Calculated properties

When Tl2NiPu3O12 (space group C2/m, no. 12) is calculated with r2SCAN, the magnetization M is 0.33 μB per atom.

We ran r2SCAN on VRuPt2 (space group P4/mmm, no. 123) and found that its magnetization M is 0.10 μB per atom.

We ran r2SCAN+U+rVV10 on MoBr2Cl (space group Pmmn, no. 59) and found that its magnetization M is 0.00 μB per atom.

We ran r2SCAN on BaMoCoP2 (space group I-4m2) and found that its magnetization M is 0.00 μB per atom.

When Zr6Co2Sn (space group Immm, no. 71) is calculated with r2SCAN, the magnetization M is 0.21 μB per atom.

When Ta2CrFeRu2 (space group C2/m, no. 12) (+1.5% uniaxial deformation along [100]) is calculated with r2SCAN (remark: doubtful), the magnetization M is 0.16 μB per atom.

When CeScSi (space group I4/mmm, no. 139) is calculated with r2SCAN, the magnetization M is 0.68 μB per atom.

When GdInTe2 (space group R-3m, no. 166) is calculated with r2SCAN+rVV10, the magnetization M is 0.00 μB per atom.